DFT results

| crystal | symmetry | functional | result |
|---|---|---|---|
| KTlSr₂Cl₆ | R3, No. 146 | r²SCAN+rVV10 | hole mass (in the ab plane) 6.7 m_e; hole mass (along c) 4.0 m_e |
| Li3Y2BiSe6 | C2/m | DFT-r2SCAN | hole mass (at 5° from a) 0.68 m_e; hole mass (along b) 1.1 m_e; hole mass (at 5° from the normal to the ab plane) 1.7 m_e |
| MgP2 | Cmce | DFT-r2SCAN | hole mass (along b) 0.52 m_e; hole mass (along a) 0.70 m_e; hole mass (along c) 1.2 m_e |
| IrSe2 | P-1 | r²SCAN+rVV10 | hole mass (at 31° from the normal to the bc plane) 0.22 m_e; hole mass (at 17° from the normal to the ac plane) 1.3 m_e; hole mass (at 8° from [10−1]) 1.8 m_e |
| MgV₄O₈ | C2, No. 5 | r²SCAN+U | hole mass (at 18° from the normal to the ab plane) 20 m_e; hole mass (along b) 25 m_e; hole mass (at 18° from a) 46 m_e |
| C₁₁H₁₅N₃O₃ | P2₁, No. 4 | r²SCAN+rVV10 | hole mass (along a) 9.1 m_e; hole mass (along b) 9.1 m_e |
| Fe(N₂H₄)(PO₄) | Pccn, No. 56 | DFT-r2SCAN | hole mass (along b) 1.1 m_e; hole mass (along a) 1.6 m_e; hole mass (along c) 2.9 m_e |
| K₃Sc₂UTe₆ | C2/m, No. 12 | r²SCAN+rVV10 | hole mass (along b) 10 m_e; hole mass (along a) 14 m_e |
| V2O4(SO4) | Pnma | r²SCAN+rVV10 | hole mass (along c) 3.6 m_e; hole mass (along b) 5.1 m_e; hole mass (along a) 9.5 m_e |
| C₁₈H₂₄CuN₆O₆ | P1̄, No. 2 | r²SCAN+rVV10 | hole mass (at 19° from [01−1]) 12 m_e; hole mass (at 15° from c) 34 m_e |
| Cs₂BaCeSe₄ | P2/m, No. 10 | r²SCAN+rVV10 | hole mass (at 3° from a) 0.70 m_e; hole mass (along b) 1.1 m_e; hole mass (at 3° from the normal to the ab plane) 1.2 m_e |
| Cs6H2Br3Cl | C2/m | r²SCAN+rVV10 | hole mass (at 7° from a) 11 m_e; hole mass (along b) 15 m_e; hole mass (at 7° from the normal to the ab plane) 44 m_e |
| Cu₂PuBr₆ | P2₁/c, No. 14 | r²SCAN+rVV10 | hole mass (along b) 7.0 m_e; hole mass (along c) 12 m_e; hole mass (normal to the bc plane) 19 m_e |
| C₂₄H₃₀Dy₂O₁₈P₆ | P1̄, No. 2 | r²SCAN+rVV10 | hole mass (at 3° from b) 2.1 m_e; hole mass (at 4° from [10−1]) 26 m_e; hole mass (at 22° from [1−11]) 34 m_e |
| RbLiUCl6 | P-31c | r²SCAN+U | hole mass (in the ab plane) 31 m_e |
| Cs4Bi2MnCl12 | R-3m | r²SCAN+U+rVV10 | hole mass (in the ab plane) 1.3 m_e; hole mass (along c) 31 m_e |